First-principles data

We ran r2SCAN+U on Ba₅V₅O₁₄ in No. 5 and found that its 46 component of the elastic stiffness tensor in Voigt notation is -0.4 GPa.

We ran DD-RSH-CAM on Mg-site B (BMg) in MgO in No. 225 and found that its (0/+) charge transition level above the VBM is 7.20 eV, its (0/+) charge transition level below the CBM is 1.37 eV, its (-/0) charge transition level above the VBM is 7.70 eV and its (-/0) charge transition level below the CBM is 0.87 eV.

We ran r2SCAN on HfRu₆P₄ in No. 187 and found that its interband part of Im ε(ω) at a photon energy of 0.5 eV is 24, its interband part of Im ε(ω) at a photon energy of 0.75 eV is 27, its interband part of Im ε(ω) at a photon energy of 1 eV is 32, its interband part of Im ε(ω) at a photon energy of 1.25 eV is 26, its interband part of Im ε(ω) at a photon energy of 1.5 eV is 26 and its interband part of Im ε(ω) at a photon energy of 2 eV is 26.

When AuScO₂ in No. 166 (at 300 K) is calculated with r2SCAN, the upper cut-off frequency enclosing 50% of the integrated spectral thermal conductivity κ(ω) is 85 cm⁻¹ and the upper cut-off frequency enclosing 90% of the integrated spectral thermal conductivity κ(ω) is 249 cm⁻¹.

We ran r2SCAN with HSE06 band edges on a N self-interstitial (Nᵢ) in Ti₃O₃N₂ in No. 8 and found that its ZPL for capture of a valence-band hole (initial charge state -1) is 1.68 eV, its Franck–Condon relaxation energy on hole trapping by the -1 charge state is 0.85 eV, its avg. phonon energy (h⁺ capture at q = -1) is 65 meV, its HR factor S, lower limit (h⁺ capture, charge state -1) is 13.1, its classical energy barrier for hole capture by multiphonon emission at charge -1 is 0.20 eV and its photoluminescence peak energy for radiative recombination of a valence-band hole with the defect in charge state -1 is 0.82 eV.

We ran r2SCAN on Zr₅Te in No. 12 and found that its interband part of Im ε(ω) at a photon energy of 3 eV is 14 and its interband part of Im ε(ω) at a photon energy of 5 eV is 8.9.

We ran r2SCAN+rVV10 on Mg(NH₃)₂Br₂ in No. 62 and found that its maximum phonon frequency is 3521 cm⁻¹.

When the H interstitial (Hᵢ) in BaHf₂O₅ in No. 12 is calculated with r2SCAN with HSE06 band edges, the (-/+) charge transition level above the VBM is 3.79 eV and the (-/+) charge transition level below the CBM is 1.32 eV.

We ran r2SCAN+rVV10 on C₁₄H₁₅NOS in No. 7 and found that its K0 is 13 GPa.

When Sc₂HfN₂ in No. 166 is calculated with r2SCAN (remark: metallic, and in good metals electrons carry most of the heat), the carrier thermal conductivity LσT at room temperature calculated with PBEsol is 27 W/(m K), the Pugh ratio (K/G) is 2.07, the speed of sound (longitudinal) is 5.82 km s⁻¹, the shear sound velocity is 3.15 km s⁻¹, the Debye sound velocity vD is 3.52 km s⁻¹, the Debye temperature θD is 433 K and the theoretical minimum κL is 1.2 W/(m K).

We ran r2SCAN on ottemannite Sn₂S₃ and found that its rms displacement of S along one axis at 0 K is 5.3 pm, its rms displacement of S along one axis at room temperature is 10.8 pm, its rms displacement of Sn along one axis at 0 K is 4.3 pm and its rms displacement of Sn along one axis at room temperature is 11.9 pm.

When TmNiO₃ in No. 62 is calculated with HSE06 (remark: 4f moments left out), the magnitude of the largest Ni magnetic moment within atomic spheres is 1.02 μB.